CsCl-type RuYb by r2SCAN -> unit cell volume (2 atoms) 36.96 Å³, volume per atom 18.48 Å³
In₂TiTa₅ in I4/mmm, no. 139 by SG4 -> unit cell volume 291.5 Å³, number of formula units Z 2
ordered AlSb₀.₅P₀.₅ in P-4m2, no. 115 by r2SCAN -> unit cell volume 98.68 Å³, number of atoms in the cell 4, volume per atom 24.67 Å³
TaAlO₄ in P-42₁m, no. 113 by PBEsol -> unit cell volume 127.6 Å³, number of atoms in the cell 12
Zn₂Mg₆N in P4/mmm, no. 123 by SG4 -> unit cell volume 155.1 Å³, number of atoms in the cell 9
Pb₂Ta₂Se₃S in Cm, no. 8 by r2SCAN -> unit cell volume 763.9 Å³, number of formula units Z 4
PtNi₇GeSi₃ in Pm, no. 6 by LDA -> unit cell volume 132.6 Å³, number of formula units Z 1
Ni₂W in P6/mmm, no. 191 by LAK -> unit cell volume (3 atoms) 37.90 Å³, volume per atom 12.63 Å³
TiNiSi-type CoMnGe by r2SCAN -> unit cell volume (12 atoms) 155.8 Å³
TaNb₄C₂N₃ in P-6m2, no. 187 by PBEsol -> unit cell volume (10 atoms) 108.9 Å³, volume per atom 10.89 Å³
In₃Ga₅N₈ in P3m1, no. 156 by r2SCAN -> unit cell volume 206.6 Å³, number of formula units Z 1, volume per atom 12.91 Å³
In3CuAl3Ge2 in P-62m by r2SCAN+SOC -> unit cell volume 173.4 Å³, number of atoms in the cell 9